Computed values

Mg4ZnO5 in C2/m was studied in HSE06, where its E_form equals -2.52 eV/atom.
Measurements on NiTe (P63/mmc) find a formation enthalpy of -8.52 kcal/mol (NiAs type, 298 K). Within r²SCAN, hexagonal NiTe is found to have an E_form of -0.15 eV/atom.
Within SCAN, TaB4 in P63/mmc (remark: doubtful: it includes the strain energy of another functional's geometry) is found to have an E_form of -0.21 eV/atom.
Within PBEsol, Ta3C2As in P63/mmc is found to have an E_form of -0.62 eV/atom.